The point defect Pb(Bi) in rhombohedral bismuth(III) selenide in R3̄m, no. 166 was studied in r²SCAN+rVV10 with HSE06 band edges, where its acceptor level (-/0) above Ev equals 0.00 eV and its acceptor level (-/0) below Ec equals 0.82 eV. Within HSE06, the point defect Cl(O) in KTaP₄O₁₃ in P2₁2₁2₁, no. 19 (on the 4a site, fractional coordinates 0.1, 0.4, 0.92) (remark: further charges may be stable) is found to have a donor level (0/+) above Ev of 4.62 eV, a donor level (0/+) below Ec of 0.81 eV, an acceptor level (-/0) above Ev of 5.01 eV and an acceptor level (-/0) below Ec of 0.42 eV. Within r²SCAN with HSE06 band edges, the point defect N(S) in Sn₃Zn₃Cu₆Se₄S₈ in Cm, no. 8 (on the 2a site, fractional coordinates 0.03, 0, 0.08) is found to have an acceptor level (-/0) above Ev of 0.05 eV and an acceptor level (-/0) below Ec of 0.88 eV. Within r²SCAN with HSE06 band edges, the point defect Sb(Ge) in SnCd₂GeP₄ in I4̄, no. 82 is found to have a donor level (0/+) above Ev of 1.36 eV and a donor level (0/+) below Ec of 0.03 eV. The point defect Al(Si) in moganite (silica) (8f lattice site located at 0.17, 0.25, 0.15) was studied in DD-RSH-CAM (remark: further charges may be stable), where its acceptor level (-/0) above Ev equals 3.63 eV and its acceptor level (-/0) below Ec equals 7.25 eV. A V(O)-V(O) pair in baddeleyite-type hafnia was studied in r2SCAN, where its triple acceptor level (3-/2-) above Ev equals 4.73 eV. Within r²SCAN with HSE06 band edges, the point defect V(Sn) in tetragonal rutile tin dioxide is found to have a transition level (4-/3-) above Ev of 2.65 eV and a transition level (4-/3-) below Ec of 0.19 eV. The point defect Cu(Si) in sinoite (disilicon dinitride oxide) was studied in HSE06, where its donor level (0/+) above Ev equals 0.46 eV, its donor level (0/+) below Ec equals 6.12 eV, its acceptor level (-/0) above Ev equals 1.15 eV, its acceptor level (-/0) below Ec equals 5.44 eV, its double acceptor level (2-/-) above Ev equals 2.62 eV and its double acceptor level (2-/-) below Ec equals 3.97 eV. The point defect V(Ga) in AlGa₃N₄ in Pm, no. 6 (on the 1a site, fractional coordinates 0.5, 0, 0.67) was studied in HSE06, where its acceptor level (-/0) above Ev equals 1.63 eV, its acceptor level (-/0) below Ec equals 2.08 eV, its double acceptor level (2-/-) above Ev equals 2.05 eV, its double acceptor level (2-/-) below Ec equals 1.67 eV, its triple acceptor level (3-/2-) above Ev equals 2.47 eV and its triple acceptor level (3-/2-) below Ec equals 1.25 eV. As on Al's site in Sr3Al2As4 in C2/c was studied in r²SCAN+rVV10 with HSE06 band edges, where its double acceptor level (2-/-) above Ev equals 1.30 eV and its double acceptor level (2-/-) below Ec equals 0.48 eV. The point defect N(As) in IrRhTi₂As₂ in Pm, no. 6 (1b site (0.12, 0.5, 0.88)) was studied in HSE06, where its acceptor level (-/0) above Ev equals 0.75 eV, its acceptor level (-/0) below Ec equals 0.98 eV, its double acceptor level (2-/-) above Ev equals 0.97 eV, its double acceptor level (2-/-) below Ec equals 0.75 eV, its triple acceptor level (3-/2-) above Ev equals 1.18 eV and its triple acceptor level (3-/2-) below Ec equals 0.54 eV. Zr on Sc's site in YScO3 in Pnma was studied in r²SCAN with HSE06 band edges (remark: further charges may be stable), where its transition level (2-/+) above Ev equals 5.42 eV, its transition level (2-/+) below Ec equals 0.91 eV and its triple acceptor level (3-/2-) above Ev equals 6.10 eV.